First-principles data

Task: estimate the r2SCANh result for rhombohedral BiNaSe2 (R-3m).
Answer: magnetic moment 0.00 μB per formula unit